Simulation summary

Q: What does PBE give for Co2ZrIn in Fm-3m?
A: The magnetic moment per atom is 0.26 Bohr magnetons per atom.

Q: What does r2SCAN give for orthorhombic NaSbO₃ in Fddd, orthorhombic?
A: The magnetic moment per atom is 0.00 Bohr magnetons per atom.

Task: estimate the r2SCAN result for orthorhombic LiCaBr₃ in Imm2, orthorhombic.
Answer: magnetic moment per atom 0.00 Bohr magnetons per atom

Q: What does r2SCAN+D4 give for monoclinic SbPO₄ in P2₁/m, monoclinic?
A: The magnetic moment per atom is 0.00 Bohr magnetons per atom.